Calculated properties

Q: What does DFT (LDA) give for TaCs2OBr3Cl2 [Fmm2, orthorhombic]?
A: The volume of the conventional unit cell is 1021 Å³ and the number of atoms in the cell is 36.

Task: estimate the DFT-PBEsol result for Ir8Ni3 intermetallic [C2/m, monoclinic].
Answer: volume of the conventional unit cell (Z = 2) 289.8 Å³

Task: estimate the DFT-PBEsol result for strontium calcium ruthenium oxide (SrCaRu2O6) [I-42m, tetragonal].
Answer: volume of the conventional unit cell 231.7 Å³, number of atoms in the cell 20 and volume per atom 11.59 Å³

Task: estimate the DFT (LDA) result for HfSiCSn [P3m1, trigonal].
Answer: volume of the conventional unit cell (8 atoms) 137.5 Å³

Task: estimate the r²SCAN+rVV10 result for La2PdSe4 [Pna21].
Answer: volume of the conventional unit cell (28 atoms) 703.6 Å³ and volume per atom 25.13 Å³

Q: What does MACE-MPA-0 (machine-learned potential) give for cobalt ruthenium silicide (CoRu3Si8) [Pm-3m, cubic]?
A: The volume of the conventional unit cell (Z = 1) is 175.4 Å³.

Task: estimate the r²SCAN+rVV10 result for Tl3La2Br12Cl3 [R32].
Answer: volume of the conventional unit cell (hexagonal axes) 3608 Å³ and number of atoms in the cell 60

Q: What does DFT-PBEsol give for rhombohedral SnCdO3?
A: The volume of the conventional unit cell (hexagonal axes) is 391.8 Å³ and the number of atoms in the cell is 30.

Q: What does PET-MAD-S 1.6 (machine-learned potential) give for alpha-Zn2V2O7 [C2/c]?
A: The volume of the conventional unit cell (44 atoms) is 578.2 Å³.

Q: What does PET-OMat-S+D3(BJ) (machine-learned potential) give for scandium aluminum oxide (ScAlO3) [Cm, monoclinic]?
A: The volume of the conventional unit cell (Z = 4) is 224.2 Å³.

Task: estimate the optB88-vdW result for hcp Si [P63/mmc].
Answer: volume of the conventional unit cell (2 atoms) 31.21 Å³ and volume per atom 15.61 Å³

Q: What does DFT-r2SCAN give for Ba3Er2O5Te [P4/mmm]?
A: The volume of the conventional unit cell (11 atoms) is 227.7 Å³.